Calculated properties

[MACE-MPA-0 (machine-learned potential)] OsFeNi6 (space group C2/m): conventional cell volume (Z = 2) = 184.9 Å³
[r²SCANh] triclinic TiGeWO6 (space group P1, No. 1): conventional cell volume (18 atoms) = 212.9 Å³
[DFT (r2SCAN)] monoclinic Ag2CuF6 (space group P21/c, No. 14): conventional cell volume = 238.0 Å³, number of formula units Z = 2
[DFT-PBEsol] Ta2NbAsP2 (space group Amm2): conventional cell volume (Z = 2) = 192.3 Å³
[DFT (r2SCAN)] hexagonal NaSnAs (space group P63mc, No. 186): conventional cell volume (6 atoms) = 163.7 Å³
[DFT (r2SCAN)] Y2InN (space group Cmcm): conventional cell volume (16 atoms) = 328.2 Å³
[SG4] rhombohedral V4Re3 (space group R-3m, No. 166): conventional cell volume (hexagonal axes, Z = 3) = 284.1 Å³
[DFT (r2SCAN)] rhombohedral Ti3Rh4In (space group R-3m, No. 166): conventional cell volume (hexagonal axes, 24 atoms) = 369.4 Å³, volume per atom = 15.39 Å³
[DFT (LDA)] MoO3-II (space group P21/m): conventional cell volume = 95.01 Å³, number of formula units Z = 2
[DFT (r2SCAN)] cubic Zn2Si (space group Fm-3m, No. 225): conventional cell volume = 199.0 Å³, number of formula units Z = 4
[DFT-PBEsol] orthorhombic MnSn2TaO8 (space group Imm2, No. 44) (remark: doubtful: the cell isn't fully relaxed): conventional cell volume (Z = 4) = 557.2 Å³
[DFT-PBE] tetragonal PdNi2 (space group I4/mmm, No. 139): conventional cell volume = 74.88 Å³, number of atoms in the cell = 6